At the ensemble Monte Carlo (on r2SCAN's valleys corrected by HSE06) level, Ag2GeSeS2 (Cmc21, #36) shows an electron ⟨v⟩ over the first 50 nm travelled at F = 100 kV/cm of 2.82 10⁷ cm/s and a v_drift (electrons, F = 100 kV/cm) of 0.68 10⁷ cm/s. According to r2SCAN with HSE06 band edges, lanthanum at the calcium position in Ca5ZnO6 (C2/m, #12) (site multiplicity 4, Wyckoff letter h, frac. coords 0 0.17 0.5) has an unpaired-spin count for q = +1 of 0.00, an unpaired-spin count for q = 0 of 1 and an unpaired-spin count for q = -1 of 0.00. According to RS-DDH, K2Li2SSe (P4mm) has a theoretical bandgap energy of 4.65 eV. According to r2SCAN with spin–orbit coupling, NiRh4AuGa2 (P4/mmm, #123) has an orbital moment of Ni for c-axis magnetisation of 0.088 μ_B, an orbital moment of Au for c-axis magnetisation of 0.031 μ_B, a mL(Ni) with spins along the a direction of 0.079 μ_B and a mL(Au) with spins along the a direction of 0.026 μ_B. At the DFT-r2SCAN level, the (210) surface of Nb3V (Fm-3m) shows a γ_surf of 2.41 J/m². According to DFT-r2SCAN, a neutral missing manganese atom in manganese distannide (MnSn2) (I4/mcm, #140) (in the manganese-rich limit) has an unrelaxed formation energy E_f of 0.86 eV and a change in total magnetic moment of 4 μ_B. According to r2SCAN+U shifted to the HSE06 gap, SrCr2SnO6 (R3, #146) has a refractive index at 589 nm (E ⊥ c) of 2.17 and an index of refraction for c-polarized light (589 nm) of 2.13. At the DFT-PBEsol level, zinc at the palladium position in La5PdCu2 (Fmmm, #69) (site fraction 1/4) shows an electronic density of states near the Fermi level (within about 0.4 eV) of 1.263 states/eV per atom.